Measurements on HfO2 (phase not stated) find a band gap of 5.8 eV. Calculations on anatase hafnium oxide in I4_1/amd, tetragonal with GGA-PBEsol yield a calculated energy band gap of 4.37 eV.